Q: What does N12 give for the point defect Sn_Ru in rhombohedral BiRuF₆ (#148) (1 of 4 replaced) (remark: doubtful: it includes the strain energy of another functional's geometry)?
A: The ΔE_sub is -3.14 eV.

Q: What does DFT (PBEsol) give for the point defect Ta_Zr (site 1 of 2) in trigonal Hf₃Zr₂Se₆Te₄ (#156) (1 of 6 replaced) (remark: doubtful: it includes the strain energy of another functional's geometry)?
A: The ΔE_sub is 1.85 eV.

Q: What does HSE06 hybrid DFT give for the point defect Te_B in tetragonal V₃B₂ (#127) (1 of 12 replaced)?
A: The ΔE_sub is 5.87 eV.

Task: estimate the DFT (PBEsol) result for Cl substituting for Se in Cu2ZnSnSe4 (I-42m) (1 in 16) (remark: doubtful).
Answer: ΔE_sub 0.11 eV

Task: estimate the rev-vdW-DF2 result for the point defect P_N in tetragonal AgH₄WNS₄ (#82) (1 of 4 replaced).
Answer: ΔE_sub 2.02 eV

Task: estimate the HSE06 hybrid DFT result for the point defect Bi_Hg in orthorhombic HgZn₃O₄ (#31) (1 of 4 replaced) (remark: doubtful: it includes the strain energy of another functional's geometry).
Answer: ΔE_sub -0.63 eV

Q: What does r2SCAN+SOC give for the point defect Cd_In in hexagonal Hf₄ZnInC₂ (#187) (1 of 4 replaced) (remark: doubtful: it includes the strain energy of another functional's geometry)?
A: The ΔE_sub is 0.76 eV.

Q: What does r2SCAN+rVV10 give for the point defect C_N (next to 4 Hf and 2 Zr) in monoclinic Hf₃ZrN₂ (#12) (1 of 12 replaced)?
A: The ΔE_sub is 1.96 eV.